Computed values

- D0a Ni3Ta: SevenNet-l3i5 (machine-learned potential) unit cell volume (8 atoms) 98.46 Å³
- LaPtGe2Si [I4mm]: r2SCAN unit cell volume (10 atoms) 195.9 Å³
- CeLi2ScSe4 [P2/m]: r2SCAN unit cell volume 184.6 Å³, number of formula units Z 1
- GePb2SiSn2 [P3m1]: PET-OMat-S (machine-learned potential) unit cell volume 202.3 Å³, number of formula units Z 1, volume per atom 33.72 Å³
- Ga2NP [P-4m2]: PET-OMAD-S (machine-learned potential) unit cell volume (4 atoms) 61.40 Å³
- F4LiMn [P2_12_12]: r2SCAN+U unit cell volume 128.3 Å³, number of formula units Z 2, volume per atom 10.69 Å³
- Cu2STe [I-42d]: PBEsol unit cell volume 323.8 Å³, number of formula units Z 4
- Hf2N10Ta5W2 [Pmm2]: r2SCAN unit cell volume 227.6 Å³, number of formula units Z 1, volume per atom 11.98 Å³
- hcp ruthenium [P6_3/mmc]: PET-OMAD-S (machine-learned potential) unit cell volume 26.62 Å³, number of atoms in the cell 2
- CdMgSe6Zn4 [P3m1]: r2SCAN unit cell volume 290.3 Å³, number of atoms in the cell 12
- Rb3La2YS6 [C2/m]: r2SCAN+rVV10 unit cell volume 701.3 Å³, number of atoms in the cell 24
- Au3GeSr2 [R-3m]: r2SCAN unit cell volume (hexagonal axes) 408.2 Å³, number of formula units Z 3